First-principles data

Calculations on melt-quenched amorphous 44.4ZrO$_2$·16La$_2$O$_3$·32.1SiO$_2$·7.4Al$_2$O$_3$ with r2SCAN+rVV10 (remark: a learned potential made the glass) yield a mean Born charge (Al) of 2.86 e, a mean Born charge (La) of 4.12 e, a mean Born charge (O) of -2.22 e, a mean Born charge (Si) of 3.40 e and a mean Born charge (Zr) of 4.77 e. With r2SCAN+rVV10, we obtain for amorphous Ba40Hf30Zr30 oxide (remark: a learned potential made the glass) a mean Born charge (Ba) of 2.75 e, a mean Born charge (Hf) of 4.54 e, a mean Born charge (O) of -2.40 e and a mean Born charge (Zr) of 4.62 e. Calculations on melt-quenched amorphous 25Ga$_2$O$_3$·45SnO$_2$·30ZnO with r2SCAN+rVV10 (remark: a learned potential made the glass) yield a mean Born charge (Ga) of 3.02 e, a mean Born charge (O) of -2.04 e, a mean Born charge (Sn) of 4.00 e and a mean Born charge (Zn) of 2.20 e. Calculations on amorphous Hf80Ba20 oxide with r2SCAN+rVV10 (remark: a learned potential made the glass) yield a mean Born charge (Ba) of 2.84 e, a mean Born charge (Hf) of 4.79 e and a mean Born charge (O) of -2.44 e. Calculations on melt-quenched amorphous 78.8SiO$_2$·18.2La$_2$O$_3$·3B$_2$O$_3$ with r2SCAN+rVV10 (remark: a learned potential made the glass) yield a mean Born charge (B) of 2.36 e, a mean Born charge (La) of 3.94 e, a mean Born charge (O) of -1.87 e and a mean Born charge (Si) of 3.26 e. With r2SCAN+rVV10, we obtain for melt-quenched amorphous 63Ta$_2$O$_5$·37La$_2$O$_3$ (remark: a learned potential made the glass) a mean Born charge (La) of 4.35 e, a mean Born charge (O) of -2.46 e and a mean Born charge (Ta) of 5.74 e. Calculations on amorphous Hf57Al24Mg19 oxide with r2SCAN+rVV10 (remark: a learned potential made the glass) yield a mean Born charge (Al) of 2.95 e, a mean Born charge (Hf) of 4.78 e, a mean Born charge (Mg) of 2.15 e and a mean Born charge (O) of -2.27 e. Calculations on melt-quenched amorphous Ge$_6$As$_{15}$S$_{79}$ with r2SCAN+rVV10 (remark: a learned potential made the glass) yield a mean Born charge (As) of 1.74 e, a mean Born charge (Ge) of 2.54 e and a mean Born charge (S) of -0.53 e.